Task: estimate the DFT-LDA result for LaTa<sub>2</sub>Ir<sub>2</sub> (I4/mmm).
Answer: density of states N(E) averaged over approximately E<sub>F</sub> ± 0.2 eV 0.646 states/eV per atom

Task: estimate the r2SCAN meta-GGA result for FrK<sub>2</sub>PdF<sub>5</sub> (P4/mbm).
Answer: c-axis electron effective mass 6.9 m0